We ran DFT-PBE on L12 Pd₃Lu and found that its shear elastic modulus is 52 GPa and its Young's modulus E is 138 GPa. We ran DFT (r2SCAN) on Mn₂EuAs₂ (No. 164) and found that its shear elastic modulus is 41 GPa and its Young's modulus E is 99 GPa. We ran DFT (r2SCAN) on Al₂Cu₃ (No. 164) and found that its shear elastic modulus is 55 GPa and its Young's modulus E is 144 GPa. Experimentally, Al2Cu3 (δ) has a Young's modulus of 174.4 GPa (indentation modulus, assumed Poisson ratio 0.30, diffusion couple layer, Berkovich nanoindentation). When K3Be2P2F (I4/mmm) is calculated with r2SCAN+rVV10, the shear elastic modulus is 22.8 GPa and the Young's modulus E is 57.5 GPa. We ran DFT (r2SCAN) on ScCsO₂ (No. 194) and found that its shear elastic modulus is 54 GPa and its Young's modulus E is 139 GPa. When Pd₂LiSi (No. 225) is calculated with DFT (r2SCAN), the shear elastic modulus is 49 GPa and the Young's modulus E is 132 GPa. When Fe₂ZrSi₂ (No. 139) is calculated with DFT (r2SCAN), the shear elastic modulus is 82 GPa and the Young's modulus E is 211 GPa. We ran DFT (r2SCAN) on TlZnSr (No. 194) and found that its shear elastic modulus is 26 GPa and its Young's modulus E is 64 GPa.